Computed values

r2SCAN+D3(BJ)-ATM gives Mg2GeSe4 (space group Fd-3m) a unit-cell volume of 1273 Å³ and a number of formula units Z of 8.
r²SCAN gives Mo₅B₂P (space group I4/mcm) a unit-cell volume of 395.5 Å³ and a number of atoms in the cell of 32.
r²SCAN gives HfSi3O8 (space group C2/m) a unit-cell volume of 212.5 Å³ and a number of atoms in the cell of 24.
r²SCAN predicts that LiHo(CO₃)₂ (space group R3̄) has a unit-cell volume (hexagonal axes, 30 atoms) of 316.2 Å³ and a volume per atom of 10.54 Å³.
HSE06 predicts that BeHg4Se5 (space group I-4) has a unit-cell volume (Z = 2) of 526.9 Å³.
r2SCAN-L gives AuGeSb (space group F-43m) a unit-cell volume (12 atoms) of 287.5 Å³.
r²SCAN gives Th₃In₂C (space group P4₁32) a unit-cell volume of 596.6 Å³, a number of atoms in the cell of 24 and a volume per atom of 24.86 Å³.
r²SCAN predicts that KBaV2O6 (space group Fm-3m) has a unit-cell volume of 459.0 Å³ and a number of atoms in the cell of 40.